DFT results

Compound; Space group; System; Theory; Result
NaNd(SO4)2·H2O; P3121; -; r2SCAN; heat of formation -2.01 eV/atom
tetragonal MgSb₂O₄; P4₂/mbc; at 300 K; r2SCAN; "third- to second-order force ratio F3/F2 in percent at classical thermal displacements 16; percentage contribution of four-phonon processes to the scattering of heat-carrying phonons 14; percent of lattice heat conduction due to interband phonon tunneling 6"
trigonal TlU(AsO₄)₂; P3̄m1; -; r2SCAN+U; total magnetic moment per atom 0.08 μ_B/atom
tetragonal Mg₂Sb; I4/mmm; -; r2SCAN; "real relative permittivity (n² − k²) at 633 nm 4.4; absorptive part ε2 of the complex permittivity for 633 nm light 23"
tetragonal CaIrSi; P4/nmm; -; r2SCAN; "Fermi-level DOS including spin-orbit effects 0.49 per eV per atom; cohesive energy including spin-orbit coupling 5.23 eV/atom"
triclinic Y₂MnC₄; P1̄; -; r2SCAN; "Y 4d projected DOS at the Fermi level (states/eV per Y atom) 0.23; Mn 3d projected DOS at the Fermi level (states/eV per Mn atom) 0.57; C 2p projected DOS at the Fermi level (states/eV per C atom) 0.16"
hexagonal SrCaSi; P6̄2m; -; r2SCAN; "real relative permittivity (n² − k²) at 633 nm 8.3; absorptive part ε2 of the complex permittivity for 633 nm light 23"
hexagonal TmAgSi(112̄1) surface; P6̄2m; AgSi termination above Tm; r2SCAN; work function Φ 3.86 eV
triclinic iron(II) pyroborate (Fe₂B₂O₅); P1̄; -; r2SCAN+U; bulk modulus K 130 GPa
monoclinic Na₃TcBr₇; Cm; -; HSE06; computed minimum direct energy gap 2.30 eV
SrAu2Bi; Fm-3m; -; r2SCAN+rVV10; "wavelength at the reflectance minimum 510 nm; reflectivity at the dip 48 %"
Ba7In3O2; Cmmm; -; r2SCAN+rVV10; "elastic shear modulus 19 GPa; Young modulus 48 GPa"